{"formula": "BaSrAu2Sb2", "sg": "P-6m2", "xc": "PET-MAD, harmonic, on a structure that the potential relaxed and DFT didn't", "ratio of the lowest phonon gap's upper edge to its lower (1 if there is no gap) by a learned potential": 1.12, "zero-point energy by a learned potential [meV per atom]": 16.6, "vibrational entropy at 298 K by a learned potential [J/(mol K)]": 292.2}